Calculated properties

## Cr5Si3 (I4/mcm)
r²SCAN results
unit cell volume (32 atoms): 390.7 Å³

## Ga$_4$As$_3$P (Cm, monoclinic)
GGA-PBEsol results
cell volume: 351.7 Å³
number of formula units Z: 2
volume per atom: 21.98 Å³

## WSO$_2$ (Cmmm, orthorhombic)
HSE results
cell volume: 433.3 Å³
number of formula units Z: 6

## VRuCoPt (Pmmm)
SevenNet-l3i5 (machine-learned potential) results
unit-cell volume (4 atoms): 53.17 Å³

## CaPbLaF$_7$ (Imm2, orthorhombic)
r²SCAN results
volume of the conventional unit cell (Z = 2): 283.4 Å³

## Pt$_3$Cu$_3$Al$_2$ (R-3m, rhombohedral)
EAM (force field) results
remark: doubtful: it relaxed to a cell whose proportions differ from the given one's by over 8%
volume of the conventional unit cell (hexagonal axes, Z = 3): 326.5 Å³
volume per atom: 13.60 Å³

## AcPtP (P6$_3$/mmc, hexagonal)
r²SCAN results
unit cell volume (6 atoms): 136.8 Å³

## silicon dioxide (SiO$_2$) (Cmcm, orthorhombic)
r²SCAN results
unit cell volume: 1307 Å³
number of formula units Z: 24